1. Hf2BeGeTe (space group P-6m2), element: Ge: r²SCAN+rVV10, harmonic r2SCAN ratio of the top to the bottom of the first phonon gap (1 if gapless) 1.05, r2SCAN ZPE 41.9 meV/atom, harmonic vibrational entropy at 298 K from r2SCAN 151.0 J/(mol K), average vibrational frequency of Ge (r2SCAN) 218 cm⁻¹, average force constant of the Ge atoms from the r2SCAN meta-GGA 241 N/m, 1D u_rms(Ge) at 0 K (r2SCAN) 0.0352 angstrom
2. CsN₅Zr₄ (space group #166): r²SCAN+rVV10, harmonic r2SCAN ratio of the top to the bottom of the first phonon gap (1 if gapless) 1.21, r2SCAN ZPE 59.8 meV/atom, harmonic vibrational entropy at 298 K from r2SCAN 210 J/(mol K)
3. CaMg₃O₁₂Si₄ (space group #5): r²SCAN, harmonic r2SCAN ratio of the top to the bottom of the first phonon gap (1 if gapless) 1.03, r2SCAN ZPE 90.9 meV/atom, harmonic vibrational entropy at 298 K from r2SCAN 278 J/(mol K)
4. SnS (space group P213): r²SCAN+rVV10, harmonic r2SCAN ratio of the top to the bottom of the first phonon gap (1 if gapless) 1.43, r2SCAN ZPE 28.2 meV/atom, harmonic vibrational entropy at 298 K from r2SCAN 77.4 J/(mol K); vs expt.: SnS (α): standard entropy = 77 J/(mol K) (298 K)